Computed values

At the vdW-DF2 level, Co3PdPt2 (Amm2, No. 38) (spins ferromagnetic) shows a net magnetization of 1.10 μB/atom.
At the r2SCAN meta-GGA level, AuMg4Sr (Pmma, No. 51) shows an E_f of -0.34 eV/atom.
At the r2SCAN meta-GGA level, Ge3NbNi12 (P4/mmm, No. 123) shows a mean atomic volume of 11.3 Å³/atom.
According to r2SCAN meta-GGA, B6Lu2Ni3 (Cmmm, No. 65) has an E_f of -0.63 eV/atom.
According to r2SCAN with HSE06 band edges, a terbium-for-titanium substitution in titanium orthosilicate (TiSiO4) (F-43m, No. 216) (remark: further charges may be stable) has a number of unpaired electrons outside 4f shells in charge state 0 of 1 and a number of unpaired electrons outside 4f shells in charge state -1 of 0.00.
According to r2SCAN shifted to the HSE06 gap, Ba2Cm(BO3)2Cl (P2_1/m, No. 11) has a principal index of refraction at λ = 589 nm with vibration direction 37° from c of 1.74, a refractive index along the b axis at 589 nm of 1.79 and an index of refraction at 589 nm along a principal axis tilted 32° from a of 1.80.
According to r2SCAN+rVV10, MnNiSTe (R3m, No. 160) has a logarithmic volume derivative of the magnetic moment of 0.51 and a bulk modulus B of 31.7 GPa.
At the SevenNet-l3i5 (machine-learned potential) level, CsRbPdH4 (Pmmm) (remark: without LO-TO splitting) shows a maximum zone-center phonon frequency (no LO-TO splitting) of 1817 cm-1.
At the HSE06 hybrid DFT level, F6Fr3Mo (Fm-3m, No. 225) shows a largest magnitude of the magnetisation integrated over one Mo-centred atomic sphere of 1.74 μ_B.
At the rMS-RPBEl level, Cd3Mg2Se3Te3Zn (Cm, No. 8) shows a mean atomic volume of 30.8 Å³/atom.
At the HSE06 hybrid DFT level, Fr4HgSb2 (R-3m, No. 166) shows a calculated smallest valence-to-conduction band separation at the same k-point of 1.30 eV, a calculated fundamental gap including spin–orbit effects of 0.99 eV and a calculated min. direct gap (incl. SOC) of 1.08 eV.
According to GGA-PBEsol, YTeF (P63mc) has a min. optical phonon freq. at Γ (imag. as negative) of 28.88 cm-1, an average electronic part of the relative permittivity of 7.037 and a n_avg (long-wavelength limit, mean over directions) of 2.653.